First-principles data

At the r²SCAN+rVV10 with HSE06 band edges level, Fddd Sc₂Te₃(001)/P6₃mc CuI(112̄0) shows a valence band discontinuity ΔE_v (positive if higher in Sc₂Te₃) of 0.92 eV and a conduction band discontinuity ΔE_c (positive if higher in Sc₂Te₃) of -1.34 eV.